## YMn2PN (Cmcm)
r²SCAN results
volume: 13.9 Å³ per atom

## Rb3CrH6 (Fm-3m)
r²SCAN results
field gradient Vzz (Cr): 0.00 ×10²¹ V/m²
field gradient Vzz (H): 0.75 ×10²¹ V/m²
field gradient's asymmetry (H): 0.00
quadrupole coupling size (H): 0.052 MHz
highest NQR line (H): 0.039 MHz

## Mn5Fe3(110) surface (Cmmm), outermost layer Fe, subsurface Mn
r²SCAN results
work function: 3.78 eV

## KMn(HSO4)(SO4)·2H2O (P1)
r2SCAN+U results
nearest neighbours (H–O): 0.97 Å
nearest neighbours (S–O): 1.46 Å
nearest neighbours (Mn–O): 2.14 Å
nearest neighbours (K–O): 2.70 Å

## CsGa7 (R-3m)
r²SCAN results
magnetic moment: 0.00 μB per atom

## MgTiZn4 (Pmmm)
r²SCAN results
volume: 15.6 Å³ per atom

## K2Pt(OH)6 (P-3)
r2SCAN+rVV10 results
energy above hull: 18 meV/atom
cohesive energy: 3.83 eV/atom
density: 4.04 g/cm³
formation energy with spin-orbit coupling: -1.236 eV/atom

## Cd2B2O5 (cadmium pyroborate) (P-1), Cd vacancy defect (Vac(Cd)), on the 2i (0.23, 0.35, 0.09) site
r2SCAN with HSE06 band edges results
remark: further charges may be stable
emission width at 300 K (electron capture at charge -1): 0.77 eV